{"compound": "Bi2O8TiW", "space_group": "P2221", "method": "DFT-r2SCAN", "shear modulus of elasticity [GPa]": 25, "E-modulus [GPa]": 69}